Si2Te (#63); HSE; calculated E_g^dir 0.17 eV; density ρ 3.74 g/cm³; energy above the convex hull of competing phases 68 meV atom⁻¹
MgPd3Sn2 (C2/m); r²SCAN; calculated band gap with SOC 0.00 eV
YSc2In (P4/mmm); r²SCAN; L* 77; a* value 3; CIELAB b* 15; CIELAB chroma C* 15
Pb4Bi3 (I-43d); r²SCAN+rVV10; density ρ 10.73 g/cm³; energy above the convex hull of competing phases 14 meV atom⁻¹; cohesive energy 2.85 eV per atom; density of states at the Fermi level 0.55 per eV per atom